| Crystal | Space group | Functional | Remark | Magnetic moment [μB/formula unit] |
|---|---|---|---|---|
| La2CoCrO6 | R-3 | PBE+U | - | 3.0 |
| VPt2Ge | I4/mmm | LDA | not the ground state | 1.14 |
| GdCrAlB6 | Imm2 | PBE | - | 0.00 |
| Cu3I2Cl | Cc | r2SCAN+rVV10 | - | 0.00 |